According to r2SCAN meta-GGA, Ti6ON2 (P-31m, #162) has a r2SCAN London penetration depth λL in the clean limit, including any SOC correction of 77 nm, a r2SCAN superconducting coherence length in the clean limit, including any spin-orbit correction of 295 nm, a r2SCAN λ⟨ω²⟩ with spin-orbit correction where applied of 579 meV² and a logarithmic average phonon frequency ω_log in r2SCAN, including any spin-orbit correction of 30.0 meV.